{"compound": "TlPdLa", "space_group": "No. 157", "system": "Pb dopant on a Tl site (Pb_Tl), substituted fraction x = 1/9", "method": "r²SCAN", "average DOS within approximately ±0.4 eV of the Fermi level [states/eV per atom]": 0.595}
{"compound": "Ir4BaSi4", "space_group": "No. 87", "method": "r²SCAN", "average DOS within approximately ±0.4 eV of the Fermi level [states/eV per atom]": 0.257}
{"compound": "Al2Pt6Ni3Ir", "space_group": "No. 156", "method": "AM05", "average DOS within approximately ±0.4 eV of the Fermi level [states/eV per atom]": 1.197}
{"compound": "ordered Hf0.5Ti0.5Se2", "space_group": "No. 10", "system": "vanadium dopant on a Ti site, substituted fraction x = 1/4", "method": "r2SCAN+D3(BJ)", "average DOS within approximately ±0.4 eV of the Fermi level [states/eV per atom]": 0.237, "spin polarization near the Fermi level [%]": 42.89, "total magnetic moment per cell [μB]": 1.47, "maximum atom-resolved spin moment [μB]": 1.610}